chalcopyrite LiInTe2 (I-42d) by PBEsol => wavenumber of the lowest-lying optical phonon at the Brillouin zone centre (negative if imaginary) 38.30 1/cm, isotropically averaged linear thermal expansion coefficient (TEC) at 300 K 7.705 ×10⁻⁶ K⁻¹, Grüneisen coefficient at a temperature of 300 K 0.498, isobaric heat capacity C<sub>p</sub> at T = 300 K 94.04 J/(mol K), standard entropy at 298.15 K 165.64 J/(mol K)
Ag-Al compound AgAl (#164) by PBEsol => wavenumber of the lowest-lying optical phonon at the Brillouin zone centre (negative if imaginary) 55.06 1/cm, isotropically averaged linear thermal expansion coefficient (TEC) at 300 K 19.06 ×10⁻⁶ K⁻¹, linear thermal expansivity normal to the c-axis at 300 K 16.33 ×10⁻⁶ K⁻¹, α<sub>c</sub> at 300 K 24.54 ×10⁻⁶ K⁻¹, Grüneisen coefficient at a temperature of 300 K 2.393, isobaric heat capacity C<sub>p</sub> at T = 300 K 49.50 J/(mol K)
Re<sub>6</sub>Sn<sub>3</sub>As<sub>11</sub> (rhenium tin arsenide) (#160), element: Sn by a learned potential, harmonic, on a structure that the potential relaxed and DFT didn't => upper-to-lower edge frequency ratio of the lowest phonon band gap (machine-learning potential, 1 if no gap) 1, ZPE (MLIP) 34.2 meV/atom, vibrational entropy at 298 K from a machine-learning potential 606 J/(mol K), tin phonon band centre from a machine-learned interatomic potential 150 1/cm, rms displacement of Sn along one axis at 298 K from a machine-learned potential 0.065 Å
TbScW<sub>2</sub>C<sub>3</sub> (terbium scandium tungsten carbide) (#8) by PBEsol, quasi-harmonic to first order, at constant pressure, with the electrons' part, if any => heat capacity at constant pressure at 300 K by PBEsol 136.5 J/(mol K)
Gd<sub>2</sub>MgFeO<sub>6</sub> (gadolinium magnesium iron oxide) (#148) by PBEsol, harmonic, at constant volume => constant-volume heat capacity at 298 K (PBEsol, harmonic approximation) 194 J/(mol K)
Fe<sub>2</sub>VSb<sub>3</sub>O<sub>12</sub> (#109) by a learned potential, quasi-harmonic to first order, at constant pressure, on a structure that the potential relaxed and DFT didn't => heat capacity at constant pressure at 300 K by a learned potential 326 J/(mol K)
Cs<sub>2</sub>KTiF<sub>6</sub> (cesium potassium titanium fluoride) (#139) by r2SCAN, harmonic, at constant volume => constant-volume heat capacity at 298 K (r2SCAN, harmonic approximation) 225 J/(mol K)
InBN<sub>2</sub> (#115) by PBEsol => isotropically averaged linear thermal expansion coefficient (TEC) at 300 K 5.488 ×10⁻⁶ K⁻¹, Grüneisen coefficient at a temperature of 300 K 1.330, isobaric heat capacity C<sub>p</sub> at T = 300 K 64.80 J/(mol K), standard entropy at 298.15 K 55.12 J/(mol K)